When Au4In3Sb3 (P3m1, No. 156) is calculated with r2SCAN, the cell volume per atom is 24.2 Å^3/atom. When YPt2CuAl (I-4m2) is calculated with r2SCAN, the imaginary part of the dielectric constant due to interband transitions at 0.5 eV is 69, the imaginary part of the dielectric constant due to interband transitions at 0.75 eV is 67, the imaginary part of the dielectric constant due to interband transitions at 1 eV is 50, the imaginary part of the dielectric constant due to interband transitions at 1.25 eV is 22, the imaginary part of the dielectric constant due to interband transitions at 1.5 eV is 15 and the imaginary part of the dielectric constant due to interband transitions at 2 eV is 12. We ran HSE06 on a defect pair of Hf-site Ca and Hf-site Al (Ca_Hf–Al_Hf) in m-hafnium dioxide (remark: the host may rearrange around Al_Hf–Ca_Hf(-1); the host may rearrange around Ca_Hf(0)) and found that its complex binding energy ((Al_Hf–Ca_Hf) (q = -1) formed from Al_Hf (q = -1) + Ca_Hf (q = 0), positive if bound) is 1.34 eV. When ordered Fr2Se0.5S2.5 (Cm, No. 8) is calculated with r²SCAN+D4, the direction-averaged optical dielectric constant is 3.745 and the long-wavelength index of refraction (isotropic average) is 1.935. When BaPdPt2Ga4 (R-3m, No. 166) is calculated with r2SCAN, the number of electrons in occupied 5p states per Ba atom is 5.9, the barium 5p band centre (filled states only, Fermi level at zero) is -13.78 eV, the number of electrons in occupied 4d states per Pd atom is 9.3, the palladium 4d band centre (filled states only, Fermi level at zero) is -3.77 eV, the number of electrons in occupied 5d states per Pt atom is 9.0 and the platinum 5d band centre (filled states only, Fermi level at zero) is -3.74 eV. When FeNiPt (Cc, No. 9) is calculated with r2SCAN, the magnitude of the Fe spin magnetic moment with spin-orbit coupling is 3.25 μ_B, the magnitude of the Ni spin magnetic moment with spin-orbit coupling is 0.75 μ_B, the magnitude of the Pt spin magnetic moment with spin-orbit coupling is 0.37 μ_B and the total spin magnetization with SOC is 4.18 μB per formula unit. When CuPt3O8 (R-3m, No. 166) (at 300 K) is calculated with r²SCAN+rVV10, the median mean free path (MFP) of heat-conducting phonons is 110 nm, the median group velocity of heat-carrying phonons is 3.0 km s⁻¹ and the median lifetime of heat-carrying phonons is 32 ps. When NaYSiO4 (Pnma) (at 600 K) is calculated with r2SCAN, the median mean free path (MFP) of heat-conducting phonons is 12 nm, the median group velocity of heat-carrying phonons is 3.4 km s⁻¹ and the median lifetime of heat-carrying phonons is 3.4 ps.